Computed values

1. a-As4SeS5: r2SCAN+rVV10 (remark: a learned potential made the glass; this method failed its lab check; its conductivities tend to be low) Allen-Feldman thermal conductivity at 300 K 0.178 W/(m·K), thermal diffusivity at 300 K 0.126 mm²/s
2. Y2Pd9Pt (P4/mmm): r²SCAN DOS at the Fermi level (SOC included) 0.63 per eV per atom